Sn2P2S6 [Cc] | r2SCAN+rVV10 | magnetic moment: 0.00 μB per formula unit